Computed values

Within DFT (PBEsol), LiGa2 [Imma] is found to have a unit cell volume (Z = 4) of 201.6 Å³.
Within r²SCAN+SOC, tetragonal AuCuGa$_2$Se$_4$ [No. 121] is found to have a volume of the conventional unit cell (Z = 2) of 369.6 Å³ and a volume per atom of 23.10 Å³.
orthorhombic Ta$_5$WTe$_2$ [No. 51] was studied in r²SCAN+rVV10, where its volume of the conventional unit cell equals 324.5 Å³, its number of formula units Z equals 2 and its volume per atom equals 20.28 Å³.
tetragonal Ti$_2$FeIr [No. 123] was studied in r2SCAN meta-GGA, where its conventional cell volume (4 atoms) equals 57.08 Å³.
Within HISS, rhombohedral In$_3$GaP$_3$Sb [No. 160] is found to have a unit cell volume (hexagonal axes) of 622.1 Å³ and a number of formula units Z of 3.
Within r2SCAN meta-GGA, orthorhombic CaAl$_2$Si$_2$O$_7$(OH)$_2$·H$_2$O [No. 33] is found to have a volume of the unit cell (76 atoms) of 671.8 Å³.
monoclinic TaPO$_5$ [No. 15] was studied in r2SCAN meta-GGA, where its unit cell volume (28 atoms) equals 354.8 Å³.
Li2LaI3 [R-3m] was studied in r²SCAN+rVV10, where its unit cell volume (hexagonal axes, Z = 3) equals 508.5 Å³ and its volume per atom equals 28.25 Å³.
Within DFT (PBE), A15 Zr$_3$Sn [No. 223] is found to have a cell volume (8 atoms) of 179.3 Å³.
half-Heusler ErAuSn was studied in r2SCAN meta-GGA, where its volume of the conventional unit cell (Z = 4) equals 297.1 Å³.
ScRuP [P-62m] was studied in DFT (PBE), where its cell volume (Z = 3) equals 135.4 Å³.
WV2C2 [R-3m] was studied in DFT (PBEsol), where its unit cell volume (hexagonal axes, 15 atoms) equals 158.2 Å³.